When CaCuSn$_4$ [Cmcm] is calculated with DFT-r2SCAN, the unscreened plasma frequency is 5.78 eV, the rms band velocity at the Fermi level is 9.02 ×10⁵ m/s, the ρ$_0$ × λ is 14.1 ×10⁻¹⁶ Ω m², the lowest plasma frequency ω$_p$ is 3.14 eV, the largest principal value of ω$_p$ is 7.50 eV and the product of resistivity and electron mean free path along the most favourable axis is 8.88 ×10⁻¹⁶ Ω m². When BiCuO$_2$ [P2$_1$/m] is calculated with DFT-HSE06, the calculated E$_g$ (direct) is 2.22 eV and the calculated E$_g$^SOC is 1.75 eV. We ran revPBE0 on BaRa2Ga3Si3H3 [R3] (on the lattice of BaRa2Al3Si3H3) and found that its calculated smallest direct gap is 2.098 eV. We ran DFT-r2SCAN on MgRhIn$_4$ [I4/mcm] and found that its unscreened intraband plasma energy is 4.40 eV, its smallest principal Drude plasma energy ħω_p is 4.13 eV, its lowest plasmon energy ħω_pl is 12.17 eV, its Q$_{LSP}$ (−ε′/ε″) at 633 nm is 0.09, its solar absorptance of an opaque sample is 36 % and its visible light transmission (VLT) through a 10 nm film is 20 %. When the point defect Ag$_{\mathrm{Mg}}$ in AgMgAsO$_4$ [I$\bar{4}$] is calculated with r2SCAN with HSE06 band edges (remark: further charges may be stable), the ZPL (e⁻ capture at q = 0) is 1.27 eV, the relaxation energy for electron capture in charge state 0 is 0.91 eV, the average vibrational quantum for electron capture by a centre of charge 0 is 55 meV and the classical ΔE$_b$ for nonradiative electron capture at charge 0 is 0.04 eV. When Tl$_3$Fe$_2$Br$_8$ [P1] is calculated with r2SCAN+U+rVV10, the magnetic moment per atom is 0.0 μB per atom. We ran DFT-HSE06 on Lu$_5$GaS$_9$ [P$\bar{1}$] and found that its calculated E$_g$ (direct) is 2.81 eV and its calculated E$_g$^SOC is 2.73 eV. When Sr$_3$Au$_4$Al$_4$ [Immm] is calculated with DFT-r2SCAN, the DOS at E$_F$ with SOC is 0.45 per eV per atom.